Calculated properties

Formula & Space group & Functional & Remark & Excess enthalpy over a mechanical mixture of R3c ZnHfO3 and R3c ZnHfS3 [meV per atom] \\
\hline
triclinic Hf2Zn2SO5 & #1 & MACE-MPA-0 (machine-learned potential) & doubtful & 30.08 \\